C15 HfZn2 (Fd-3m)
functional: r2SCAN+D3
total magnetic moment: 1.03 μB per formula unit

BaCuNiF6 (C2)
functional: DFT-r2SCAN
remark: another spin order may be lower
total magnetic moment: 3.00 μB per formula unit